Calculated properties

BeHgTe2 (I-42d), v_Be, at the defect's most favorable μ limit; r2SCAN+rVV10 with HSE06 band edges (remark: further charges may be stable); ΔEf(q = +2) with the Fermi energy at the VBM: 1.24 eV; ΔEf(q = +1) with the Fermi energy at the VBM: 1.32 eV; ΔEf(q = 0) with the Fermi energy at the VBM: 1.39 eV; ΔEf(q = -1) with the Fermi energy at the VBM: 1.59 eV; ΔEf(q = -2) with the Fermi energy at the VBM: 1.92 eV
BaAs2O6 (C2/c), O vacancy, site 8f at 0.18 0.38 0.04, in the growth that favours it most; r2SCAN with HSE06 band edges (remark: further charges may be stable); ΔEf(q = +2) with the Fermi energy at the VBM: -3.01 eV; ΔEf(q = +1) with the Fermi energy at the VBM: -0.44 eV; ΔEf(q = 0) with the Fermi energy at the VBM: 1.53 eV